| compound | symmetry | theory | result |
|---|---|---|---|
| InSc2KS4 | P2/m, #10 | HSEsol | unit cell volume (8 atoms) 177.0 Å³; volume per atom 22.12 Å³ |
| PdTa5 | P4/mmm, #123 | EAM (force field) | unit cell volume 107.4 Å³; number of formula units Z 1; volume per atom 17.90 Å³ |
| cubic WNa2O4 | - | r²SCAN0 | unit cell volume 740.3 Å³; number of formula units Z 8 |
| GeSi3C4 | Pmn21 | HSE06 | unit cell volume (16 atoms) 170.6 Å³ |
| Ga2V3N | P4_132, #213 | PBEsol | unit cell volume 278.2 Å³; number of formula units Z 4 |
| HgZn3SSe3 | Cm | Stillinger-Weber (force field) | unit cell volume 373.2 Å³; number of atoms in the cell 16 |
| TiMn2Br6 | P-31m, #162 | r²SCAN+U+rVV10 | unit cell volume 242.5 Å³; number of formula units Z 1 |
| HfSe2S | P2_1/m, #11 | r²SCAN+D4 | unit cell volume 180.6 Å³; number of atoms in the cell 8; volume per atom 22.57 Å³ |
| ScCrPt6 | P4/mmm | r2SCAN | unit cell volume (8 atoms) 122.6 Å³ |
| YH2Cl | P6/mmm | PBEsol | unit cell volume (4 atoms) 65.31 Å³ |
| Zr2N2O | I4/mmm, #139 | PBEsol | unit cell volume 175.6 Å³; number of formula units Z 2 |
| Pd2MgYAs2 | P6_3/mmc, #194 | r2SCAN | unit cell volume 218.8 Å³; number of atoms in the cell 12 |
| BaIn | Pm-3m | vdW-DF-cx | unit cell volume (Z = 1) 74.36 Å³ |
| GaInSc2S6 | Cm, #8 | PBE | unit cell volume 448.0 Å³; number of formula units Z 2; volume per atom 22.40 Å³ |
| CuP2O6 | C2/c, #15 | r²SCAN+U+rVV10 | unit cell volume 395.6 Å³; number of formula units Z 4 |
| Fe | R-3m, #166 | r2SCAN | unit cell volume (hexagonal axes, 9 atoms) 109.4 Å³ |
| BiLaO3 | C2/m, #12 | r2SCAN | unit cell volume 747.2 Å³; number of atoms in the cell 40; volume per atom 18.68 Å³ |
| GaIn3Au2Ca2 | Cm, #8 | r2SCAN | unit cell volume 361.9 Å³; number of formula units Z 2 |
| CdCu2Zr | Fm-3m, #225 | r2SCAN | unit cell volume 256.2 Å³; number of atoms in the cell 16 |
| RhCrCaP2 | I-4m2, #119 | r2SCAN | unit cell volume 159.0 Å³; number of atoms in the cell 10 |
| Ga3InS4 | P3m1, #156 | rev-vdW-DF2 | unit cell volume (8 atoms) 182.6 Å³ |
| IrPTe | P2_13, #198 | r²SCAN+D3(BJ)-ATM | unit cell volume (Z = 4) 220.9 Å³; volume per atom 18.40 Å³ |
| Mn3S2Se | P63mc | PBEsol | unit cell volume (12 atoms) 268.2 Å³ |
| rutile WO2 | P4_2/mnm, #136 | PBE | unit cell volume 67.92 Å³; number of formula units Z 2 |